DFT results

Pd3Ga (I4/mmm) by DFT (r2SCAN) -> atomic volume 14.7 Å^3/atom
AlCa2InO5 (Cmc21, No. 36) by DFT (r2SCAN) (remark: signs depend on the cell's orientation) -> electrooptic constant r33 1.77 pm/V, electrooptic constant r13 0.62 pm/V, electrooptic constant r23 -0.05 pm/V, electrooptic constant r42 -0.04 pm/V, electrooptic constant r51 0.00 pm/V
α-Ba2F8Zr by DFT (r2SCAN) -> lattice contribution to the thermal conductivity along a at room temperature (Boltzmann transport, r2SCAN functional) 0.88 W/mK, phonon thermal conductivity along b at room temperature from r²SCAN Boltzmann transport calculations 1.38 W/mK, r2SCAN BTE lattice thermal conductivity along c at room temperature 1.29 W/mK, thermal-conductivity-weighted median phonon mean free path at room temperature from r2SCAN BTE calculations 10.6 nm, Tr(κ_L)/3 of the isotopically pure material at room temperature (BTE, r2SCAN functional) 1.19 W/mK, four-phonon contribution to the total scattering rate of heat-carrying phonons at room temperature (BTE, r2SCAN) 11.9 %
ordered CuIn0.5Ga0.5TeSe (C2, No. 5), Be interstitial defect (Be_i) by r2SCAN+rVV10, against HSE06's band edges -> position of the defect's donor level below E_CBM 0.39 eV, depth of the deepest CTL from the closest band edge 0.39 eV
ordered EuSe1.5S0.5 (Imm2, No. 44) by DFT (r2SCAN) (remark: doubtful: it includes the strain energy of another functional's geometry) -> enthalpy of mixing ΔH_mix from the Immm end members EuSe2 and EuS2 20.22 meV/atom
C2HfNb2 (C2/m, No. 12), Zr atom occupying a Hf lattice site (ZrHf), sublattice concentration 1/7 by hybrid DFT (HSE06) -> DOS near E_F (about ±0.4 eV) 0.248 states/eV per atom
AsNiY (P-6m2, No. 187) by DFT (r2SCAN) -> volume-specific absorption cross-section σ_abs/V of a small sphere in H₂O (400–700 nm) 20 μm²/μm³, volume-specific absorption cross-section σ_abs/V of a small sphere in H₂O (700–1350 nm) 6.0 μm²/μm³
CoGeO6Te (P-31c, No. 163) by r2SCAN+U -> calculated energy gap 2.71 eV
CdLi2S3SeSn (Cm, No. 8) by mBEEF -> calculated energy gap 2.30 eV
Al4LaMn (Pmma, No. 51) by DFT (r2SCAN) -> ρλ product along the least favorable axis 59.8 ×10⁻¹⁶ Ω m²
CoNi3 (R-3m, No. 166) by DFT (r2SCAN) -> modulus of rigidity (G) 108 GPa, Young's modulus of elasticity 280 GPa, Poisson's ratio ν 0.29, ρ 9.25 g/cm^3, hydrostatic bulk modulus 223 GPa, universal anisotropy index (5G_V/G_R + K_V/K_R − 6) 1.1
MoO8P2 (C2/m, No. 12) by r2SCAN+rVV10 shifted to the HSE06 gap -> zero-frequency electronic refractive index 1.98, high-frequency dielectric constant 3.93, n(589 nm) 2.07, long-wavelength refractive-index anisotropy 0.123, optical anisotropy Δn (589 nm) 0.169, direct absorption onset at α = 1 μm⁻¹ 3.19 eV
CoGa3Hf3 (100) surface (C2/m, No. 12), 9.3 Å thick film by hybrid DFT (HSE06) (remark: doubtful: it includes the strain energy of another functional's geometry) -> surface energy σ 2.00 J m⁻²
Y6Sn2SbTe3 (C2/m) by r2SCAN+rVV10 -> DOS(E_F) (with SOC) 0.21 per eV per atom
CaMgSi (Pnma) by DFT (r2SCAN) -> rms displacement of Ca along the a axis at 298 K 0.096 Å, rms displacement u_rms of Ca along [010] at T = 298 K 0.099 Å, r.m.s. amplitude of thermal vibration of Ca along the c-axis at T = 298 K 0.097 Å, rms displacement of Mg along the a axis at 298 K 0.100 Å, rms displacement u_rms of Mg along [010] at T = 298 K 0.092 Å, r.m.s. amplitude of thermal vibration of Mg along the c-axis at T = 298 K 0.095 Å
MgIn2GeN4 (I-42m) by HISS+SOC -> calculated direct gap E_g,dir 2.672 eV
NbW deposited on amorphous ZrO2 by r2SCAN with HSE06 band edges (remark: a learned potential made the glass; doubtful) -> barrier height Φ_Bp 3.88 eV
chalcopyrite AgAlSe2 (I-42d), Al on Se's site by r2SCAN with HSE06 band edges -> zero-phonon line energy E_ZPL for capture of a hole by the defect with charge 0 1.24 eV, Franck-Condon shift d_FC for capture of a hole by a center of charge 0 0.48 eV, ⟨ħω⟩ (h⁺ capture, initial q = 0) 15 meV, classical hole capture barrier (q = 0) 0.30 eV, luminescence band maximum for radiative capture of a hole by the defect with charge 0 0.76 eV, emission linewidth at room temperature for hole capture by the 0 charge state 0.38 eV
CrGa2Te4 (P-3m1, No. 164) by r2SCAN+rVV10 -> g(E_F) 0.35 per eV per atom
I12MgMn5 (C2/m, No. 12) by r2SCAN+U+rVV10 -> distance to the convex hull 0.0 meV/atom, ρ 4.94 g/cm^3, DFT+SOC formation energy -0.892 eV/atom
Ge4LaMn4Y (001) surface (P4/mmm, No. 123), terminated by half a plane of La over Ge by DFT (r2SCAN) -> WF 2.44 eV
CaI6Pb2 (R-3m, No. 166) by r2SCAN+rVV10 shifted to the HSE06 gap -> refractive index at 589 nm (E ⊥ c) 2.47, n (E ∥ c, λ = 589 nm) 2.43
NaEuGa4 (P-6m2), 151Eu Mössbauer spectrum by DFT (r2SCAN) -> Eu isomer shift relative to EuF3 -8.0 mm/s, signed quadrupole coupling constant (QCC) of Eu 5.61 mm/s, EFG V_zz (Eu) 4.46 ×10²¹ V/m², asymmetry parameter η of the Eu EFG tensor 0.04
AgAuCdSiSe4 (I-4) by PET-OMat-S (machine-learned potential) (remark: without LO-TO splitting) -> highest phonon wavenumber at q = 0 (without LO–TO splitting) 375 cm⁻¹
Li6S7Sb2 (C2/m, No. 12) by DFT (r2SCAN) -> ħω_p 1.44 eV, square root of the mean-square Fermi velocity 5.12 ×10⁵ m/s, figure of merit ρ_0λ 124 ×10⁻¹⁶ Ω m², smallest principal plasma frequency 0.80 eV, maximum plasma frequency 2.16 eV, electrical resistivity times electron mean free path (ρ·λ) for transport along the best axis 57.2 ×10⁻¹⁶ Ω m²
Ni3Sn5Sb (P2/m) by DFT (r2SCAN) -> atomic volume 20.8 Å^3/atom
2H-MoSeS (P63mc), Se on Mo's site, in the growth that favours it most by r2SCAN+rVV10 with HSE06 band edges (remark: further charges may be stable) -> ΔE_f(q = +2) with the Fermi energy at the VBM 4.12 eV, ΔE_f(q = +1) with the Fermi energy at the VBM 3.82 eV, ΔE_f(q = 0) with the Fermi energy at the VBM 3.62 eV, ΔE_f(q = -1) with the Fermi energy at the VBM 4.33 eV, ΔE_f(q = -2) with the Fermi energy at the VBM 5.60 eV
monoclinic HfO2 (P21/c), vacancy of Hf next to interstitial H by DFT (r2SCAN) (remark: the host may rearrange around v_Hf–H_i(+1); the host may rearrange around v_Hf–H_i(0)) -> donor level (1+/0) above E_v 0.25 eV
GaGeSe (R-3m, No. 166) by PET-OMat-S+D3(BJ) (machine-learned potential) -> formation energy per atom -0.36 eV/atom
La3RhGa3Si2 (P-62m) by DFT (r2SCAN) -> interband ε_2 at 3 eV 21, interband ε_2 at 5 eV 7.2
AuSe2Y (R-3m, No. 166) by DFT-PBEsol -> bulk elastic modulus 50 GPa
BaPtH6 (R-3m) by hybrid DFT (HSE06) -> calculated energy gap 3.92 eV